Calculated properties

LaAlWO6 (space group P312), electrons by r2SCAN + SOC -> thermoelectric power (TEP) at 900 K with doping of 1e+18 per cubic centimetre -698 uV/K, thermoelectric power (TEP) at 900 K with doping of 1e+19 per cubic centimetre -500 uV/K, thermoelectric power (TEP) at 900 K with doping of 1e+20 per cubic centimetre -305 uV/K, thermoelectric power (TEP) at 900 K with doping of 1e+21 per cubic centimetre -130 uV/K
ZnGa₂GeN₄ (space group #121), conduction electrons by HSE06 + SOC -> thermoelectric power (TEP) at 900 K with doping of 1e+18 per cubic centimetre -435 uV/K, thermoelectric power (TEP) at 900 K with doping of 1e+19 per cubic centimetre -243 uV/K, thermoelectric power (TEP) at 900 K with doping of 1e+20 per cubic centimetre -89 uV/K
calcium palladium fluoride (CaPdF₄) (space group #140), holes by HSE06 + SOC (remark: The holes are so heavy that they may hop rather than move in bands, which the calculation assumes) -> thermoelectric power (TEP) at 900 K with doping of 1e+18 per cubic centimetre 863 uV/K, thermoelectric power (TEP) at 900 K with doping of 1e+19 per cubic centimetre 665 uV/K, thermoelectric power (TEP) at 900 K with doping of 1e+20 per cubic centimetre 466 uV/K, thermoelectric power (TEP) at 900 K with doping of 1e+21 per cubic centimetre 265 uV/K
ditantalum pentoxide (Ta₂O₅) (space group #12), holes by r2SCAN + SOC -> thermoelectric power (TEP) at 900 K with doping of 1e+18 per cubic centimetre 806 uV/K, thermoelectric power (TEP) at 900 K with doping of 1e+19 per cubic centimetre 607 uV/K, thermoelectric power (TEP) at 900 K with doping of 1e+20 per cubic centimetre 410 uV/K, thermoelectric power (TEP) at 900 K with doping of 1e+21 per cubic centimetre 219 uV/K
CuScSeS (space group C2/m), holes by r2SCAN + SOC (remark: The undoped crystal's own electrons and holes change the coefficient by 10 μV/K or more up to 10¹⁸ per cm³ at 900 K, and the second set's often at heavier doping and lower temperature too. Those values hang on the gap, and on giving electrons and holes the same relaxation time. r2SCAN usually makes a gap too narrow. HSE06 gives these bands a gap of 1.63 eV) -> thermoelectric power (TEP) at 900 K with doping of 1e+18 per cubic centimetre 511 uV/K, thermoelectric power (TEP) at 900 K with doping of 1e+19 per cubic centimetre 451 uV/K, thermoelectric power (TEP) at 900 K with doping of 1e+20 per cubic centimetre 274 uV/K, thermoelectric power (TEP) at 900 K with doping of 1e+21 per cubic centimetre 142 uV/K
palladous nitrate (Pd(NO₃)₂) (space group #14), conduction electrons by HSE06 + SOC (remark: The electrons are so heavy that they may hop rather than move in bands, which the calculation assumes) -> thermoelectric power (TEP) at 900 K with doping of 1e+18 per cubic centimetre -854 uV/K, thermoelectric power (TEP) at 900 K with doping of 1e+19 per cubic centimetre -656 uV/K, thermoelectric power (TEP) at 900 K with doping of 1e+20 per cubic centimetre -458 uV/K, thermoelectric power (TEP) at 900 K with doping of 1e+21 per cubic centimetre -256 uV/K
CaPb₃ intermetallic (space group #221), conduction electrons by r2SCAN + SOC (remark: The undoped crystal's own electrons and holes change the coefficient by 10 μV/K or more up to 10²⁰ per cm³ at 300 K, up to 10²¹ at 600 K and up to 10²¹ at 900 K, and the second set's often at heavier doping and lower temperature too. Those values hang on the overlap, and on giving electrons and holes the same relaxation time. r2SCAN can close a real gap. HSE06 gives these bands no gap) -> thermoelectric power (TEP) at 900 K with doping of 1e+18 per cubic centimetre -23 uV/K, thermoelectric power (TEP) at 900 K with doping of 1e+19 per cubic centimetre -23 uV/K, thermoelectric power (TEP) at 900 K with doping of 1e+20 per cubic centimetre -25 uV/K, thermoelectric power (TEP) at 900 K with doping of 1e+21 per cubic centimetre -41 uV/K
Zn2SnS4 (space group I-42m), electrons by r2SCAN + SOC -> thermoelectric power (TEP) at 900 K with doping of 1e+18 per cubic centimetre -498 uV/K, thermoelectric power (TEP) at 900 K with doping of 1e+19 per cubic centimetre -305 uV/K, thermoelectric power (TEP) at 900 K with doping of 1e+20 per cubic centimetre -148 uV/K, thermoelectric power (TEP) at 900 K with doping of 1e+21 per cubic centimetre -95 uV/K
WO3 (space group P4/nmm), electrons by r2SCAN + SOC (remark: The undoped crystal's own electrons and holes change the coefficient by 10 μV/K or more up to 10¹⁸ per cm³ at 900 K, and the second set's often at heavier doping and lower temperature too. Those values hang on the gap, and on giving electrons and holes the same relaxation time. r2SCAN usually makes a gap too narrow. HSE06 gives these bands a gap of 1.70 eV) -> thermoelectric power (TEP) at 900 K with doping of 1e+18 per cubic centimetre -467 uV/K, thermoelectric power (TEP) at 900 K with doping of 1e+19 per cubic centimetre -403 uV/K, thermoelectric power (TEP) at 900 K with doping of 1e+20 per cubic centimetre -210 uV/K, thermoelectric power (TEP) at 900 K with doping of 1e+21 per cubic centimetre -46 uV/K
BiAsS3 (space group Pnma), holes by HSE06 + SOC -> thermoelectric power (TEP) at 900 K with doping of 1e+18 per cubic centimetre 710 uV/K, thermoelectric power (TEP) at 900 K with doping of 1e+19 per cubic centimetre 540 uV/K, thermoelectric power (TEP) at 900 K with doping of 1e+20 per cubic centimetre 343 uV/K, thermoelectric power (TEP) at 900 K with doping of 1e+21 per cubic centimetre 150 uV/K
C₈H₆CdCl₂N₄ (space group #63), conduction electrons by HSE06 + SOC -> thermoelectric power (TEP) at 900 K with doping of 1e+18 per cubic centimetre -752 uV/K, thermoelectric power (TEP) at 900 K with doping of 1e+19 per cubic centimetre -554 uV/K, thermoelectric power (TEP) at 900 K with doping of 1e+20 per cubic centimetre -355 uV/K, thermoelectric power (TEP) at 900 K with doping of 1e+21 per cubic centimetre -147 uV/K
Cs₂NaErF₆ double perovskite, holes by r2SCAN + SOC (remark: The holes are so heavy that they may hop rather than move in bands, which the calculation assumes) -> thermoelectric power (TEP) at 900 K with doping of 1e+18 per cubic centimetre 948 uV/K, thermoelectric power (TEP) at 900 K with doping of 1e+19 per cubic centimetre 750 uV/K, thermoelectric power (TEP) at 900 K with doping of 1e+20 per cubic centimetre 552 uV/K, thermoelectric power (TEP) at 900 K with doping of 1e+21 per cubic centimetre 353 uV/K
y-YPS, holes by r2SCAN + SOC (remark: The holes are so heavy that they may hop rather than move in bands, which the calculation assumes) -> thermoelectric power (TEP) at 900 K with doping of 1e+18 per cubic centimetre 823 uV/K, thermoelectric power (TEP) at 900 K with doping of 1e+19 per cubic centimetre 624 uV/K, thermoelectric power (TEP) at 900 K with doping of 1e+20 per cubic centimetre 426 uV/K, thermoelectric power (TEP) at 900 K with doping of 1e+21 per cubic centimetre 228 uV/K
tetragonal YOF (space group P4/nmm), electrons by r2SCAN + SOC -> thermoelectric power (TEP) at 900 K with doping of 1e+18 per cubic centimetre -563 uV/K, thermoelectric power (TEP) at 900 K with doping of 1e+19 per cubic centimetre -366 uV/K, thermoelectric power (TEP) at 900 K with doping of 1e+20 per cubic centimetre -180 uV/K
cesium hydrogen sulfide (CsSH) (space group #87), conduction electrons by r2SCAN + SOC -> thermoelectric power (TEP) at 900 K with doping of 1e+18 per cubic centimetre -611 uV/K, thermoelectric power (TEP) at 900 K with doping of 1e+19 per cubic centimetre -414 uV/K, thermoelectric power (TEP) at 900 K with doping of 1e+20 per cubic centimetre -228 uV/K, thermoelectric power (TEP) at 900 K with doping of 1e+21 per cubic centimetre -94 uV/K
rock-salt strontium monotelluride, holes by HSE06 + SOC -> thermoelectric power (TEP) at 900 K with doping of 1e+18 per cubic centimetre 606 uV/K, thermoelectric power (TEP) at 900 K with doping of 1e+19 per cubic centimetre 408 uV/K, thermoelectric power (TEP) at 900 K with doping of 1e+20 per cubic centimetre 219 uV/K, thermoelectric power (TEP) at 900 K with doping of 1e+21 per cubic centimetre 81 uV/K
Cu₂ZnGeTe₃S (space group #8), holes by HSE06 + SOC -> thermoelectric power (TEP) at 900 K with doping of 1e+18 per cubic centimetre 5 uV/K, thermoelectric power (TEP) at 900 K with doping of 1e+19 per cubic centimetre 319 uV/K, thermoelectric power (TEP) at 900 K with doping of 1e+20 per cubic centimetre 233 uV/K, thermoelectric power (TEP) at 900 K with doping of 1e+21 per cubic centimetre 120 uV/K
Ba3CaGe2O6 (space group P-3m1), electrons by HSE06 + SOC -> thermoelectric power (TEP) at 900 K with doping of 1e+18 per cubic centimetre -759 uV/K, thermoelectric power (TEP) at 900 K with doping of 1e+19 per cubic centimetre -561 uV/K, thermoelectric power (TEP) at 900 K with doping of 1e+20 per cubic centimetre -364 uV/K, thermoelectric power (TEP) at 900 K with doping of 1e+21 per cubic centimetre -175 uV/K
Ba2InO3Br (space group P4/nmm), holes by HSE06 + SOC -> thermoelectric power (TEP) at 900 K with doping of 1e+18 per cubic centimetre 643 uV/K, thermoelectric power (TEP) at 900 K with doping of 1e+19 per cubic centimetre 445 uV/K, thermoelectric power (TEP) at 900 K with doping of 1e+20 per cubic centimetre 248 uV/K, thermoelectric power (TEP) at 900 K with doping of 1e+21 per cubic centimetre 78 uV/K
BaSi₂P₂ (space group #105), holes by HSE06 + SOC -> thermoelectric power (TEP) at 900 K with doping of 1e+18 per cubic centimetre 499 uV/K, thermoelectric power (TEP) at 900 K with doping of 1e+19 per cubic centimetre 305 uV/K, thermoelectric power (TEP) at 900 K with doping of 1e+20 per cubic centimetre 138 uV/K, thermoelectric power (TEP) at 900 K with doping of 1e+21 per cubic centimetre 70 uV/K
C4H5AgN2 (space group P21/c), electrons by HSE06 + SOC -> thermoelectric power (TEP) at 900 K with doping of 1e+18 per cubic centimetre -762 uV/K, thermoelectric power (TEP) at 900 K with doping of 1e+19 per cubic centimetre -564 uV/K, thermoelectric power (TEP) at 900 K with doping of 1e+20 per cubic centimetre -365 uV/K, thermoelectric power (TEP) at 900 K with doping of 1e+21 per cubic centimetre -165 uV/K
Hg₂GeO₄ (space group #70), holes by r2SCAN + SOC (remark: The undoped crystal's own electrons and holes change the coefficient by 10 μV/K or more up to 10¹⁸ per cm³ at 900 K, and the second set's often at heavier doping and lower temperature too. Those values hang on the gap, and on giving electrons and holes the same relaxation time. r2SCAN usually makes a gap too narrow. HSE06 gives these bands a gap of 2.47 eV) -> thermoelectric power (TEP) at 900 K with doping of 1e+18 per cubic centimetre 856 uV/K, thermoelectric power (TEP) at 900 K with doping of 1e+19 per cubic centimetre 668 uV/K, thermoelectric power (TEP) at 900 K with doping of 1e+20 per cubic centimetre 469 uV/K, thermoelectric power (TEP) at 900 K with doping of 1e+21 per cubic centimetre 270 uV/K
TeSe2O6 (space group P21/c), electrons by HSE06 + SOC -> thermoelectric power (TEP) at 900 K with doping of 1e+18 per cubic centimetre -637 uV/K, thermoelectric power (TEP) at 900 K with doping of 1e+19 per cubic centimetre -440 uV/K, thermoelectric power (TEP) at 900 K with doping of 1e+20 per cubic centimetre -258 uV/K, thermoelectric power (TEP) at 900 K with doping of 1e+21 per cubic centimetre -120 uV/K
Sr₂BN₂F (space group #62), conduction electrons by HSE06 + SOC -> thermoelectric power (TEP) at 900 K with doping of 1e+18 per cubic centimetre -542 uV/K, thermoelectric power (TEP) at 900 K with doping of 1e+19 per cubic centimetre -345 uV/K, thermoelectric power (TEP) at 900 K with doping of 1e+20 per cubic centimetre -167 uV/K